Sb₂S₃ (diantimony trisulfide) (P2₁/m) by r2SCAN with spin–orbit coupling (remark: The undoped crystal's own electrons and holes change the coefficient by 10 μV/K or more up to 10¹⁸ per cm³ at 900 K, and the second set's often at heavier doping and lower temperature too. Those values hang on the gap, and on giving electrons and holes the same relaxation time. r2SCAN usually makes a gap too narrow) => intrinsic S(600 K) along the σ_max axis 33 μV K⁻¹, intrinsic S(900 K) along the σ_max axis -34 μV K⁻¹, S (undoped, second-best conducting axis, 600 K) -300 μV K⁻¹, S (undoped, second-best conducting axis, 900 K) -127 μV K⁻¹, 600 K undoped thermopower along the axis of third-highest σ -588 μV K⁻¹, 900 K undoped thermopower along the axis of third-highest σ -405 μV K⁻¹
antiperovskite Sr3PbO (Pm-3m) by r2SCAN with spin–orbit coupling (remark: The undoped crystal's own electrons and holes change the coefficient by 10 μV/K or more up to 10¹⁹ per cm³ at 300 K, up to 10¹⁹ at 600 K and up to 10²⁰ at 900 K, and the second set's often at heavier doping and lower temperature too. Those values hang on the gap, and on giving electrons and holes the same relaxation time. r2SCAN usually makes a gap too narrow. HSE06 gives these bands a gap of 0.02 eV) => Seebeck coefficient S of the undoped material at 300 K 22 μV K⁻¹, Seebeck coefficient S of the undoped material at 600 K 30 μV K⁻¹, Seebeck coefficient S of the undoped material at 900 K 32 μV K⁻¹
IrSbP (P2₁/c) by r2SCAN with spin–orbit coupling (remark: The undoped crystal's own electrons and holes change the coefficient by 10 μV/K or more up to 10¹⁸ per cm³ at 900 K, and the second set's often at heavier doping and lower temperature too. Those values hang on the gap, and on giving electrons and holes the same relaxation time. r2SCAN usually makes a gap too narrow. HSE06 gives these bands a gap of 1.39 eV) => Seebeck coefficient S of the undoped material at 600 K 463 μV K⁻¹, Seebeck coefficient S of the undoped material at 900 K 291 μV K⁻¹
Te₂Se (R3m) by HSE06 with spin–orbit coupling => undoped thermopower at 300 K with ∇T along a -202 μV K⁻¹, undoped thermopower at 600 K with ∇T along a -92 μV K⁻¹, undoped thermopower at 900 K with ∇T along a -73 μV K⁻¹, intrinsic Seebeck coefficient along the c axis at 300 K 72 μV K⁻¹, intrinsic Seebeck coefficient along the c axis at 600 K 138 μV K⁻¹, intrinsic Seebeck coefficient along the c axis at 900 K 125 μV K⁻¹